Computed values

Calculations on MnTi(SO4)3 (R3c, No. 161) with r2SCAN+U yield a unit cell volume (hexagonal axes, Z = 6) of 1412 Å³.

With DFT-PBE, we obtain for Ba4GeBr4 (P-43m) a unit-cell volume (9 atoms) of 422.6 Å³.

Calculations on Ba4Fe2O7 (C2/m, No. 12) with r2SCAN+U yield a volume of the unit cell of 429.5 Å³ and a number of formula units Z of 2.

With r2SCANh, we obtain for Mg3Fe13V8O32 (C2/m, No. 12) a volume of the unit cell (112 atoms) of 1169 Å³.

Calculations on IrS2 (P42/mnm, No. 136) with MACE-MPA-0 (machine-learned potential) yield a conventional cell volume (6 atoms) of 106.2 Å³.

Calculations on Au8Li (I4/mmm, No. 139) with MACE-MPA-0 (machine-learned potential) yield a unit cell volume of 317.1 Å³ and a number of formula units Z of 2.

With DFT-PBEsol, we obtain for Ti2Ge (P4/nmm, No. 129) a unit cell volume (Z = 2) of 94.90 Å³.

With DFT-r2SCAN, we obtain for Ag3TiF9 (Cc) a volume of the unit cell of 797.7 Å³ and a number of atoms in the cell of 52.

Calculations on Pt2CuAl (P2/m, No. 10) with MACE-MPA-0 (machine-learned potential) yield a conventional cell volume of 57.93 Å³ and a number of formula units Z of 1.

Calculations on Ba2In2O5 (Pmm2, No. 25) with DFT-r2SCAN yield a unit cell volume (18 atoms) of 298.4 Å³.

With DFT-r2SCAN, we obtain for LuPdGa2 (Cmcm, No. 63) a conventional cell volume (16 atoms) of 282.1 Å³.

With PET-OMat-S (machine-learned potential), we obtain for ZrPt8 (I4/mmm, No. 139) a unit cell volume of 288.3 Å³, a number of atoms in the cell of 18 and a volume per atom of 16.02 Å³.